Simulation summary

HSE gives Ge vacancy in CaGe4O9 [C2] (site 4c at 0.22 0.29 0.32) (remark: further charges may be stable) a charge-state transition level (0/-) referenced to the VBM of 2.91 eV, a charge-state transition level (0/-) under the CBM of 2.25 eV, a charge-state transition level (-/2-) referenced to the VBM of 3.04 eV, a charge-state transition level (-/2-) under the CBM of 2.13 eV, a charge-state transition level (2-/4-) referenced to the VBM of 3.23 eV and a charge-state transition level (2-/4-) under the CBM of 1.93 eV.
HSE predicts that Se at the O position in amorphous Al₂₅Hf₁₂.₅O₆₂.₅ (avg. over sites) (remark: this method failed its lab check; a learned potential made the glass) has a charge-state transition level (2+/+) referenced to the VBM of 2.43 eV, a charge-state transition level (2+/+) under the CBM of 3.30 eV, a charge-state transition level (+/0) referenced to the VBM of 2.10 eV, a charge-state transition level (+/0) under the CBM of 3.63 eV, a charge-state transition level (2+/0) referenced to the VBM of 2.26 eV and a charge-state transition level (2+/0) under the CBM of 3.47 eV.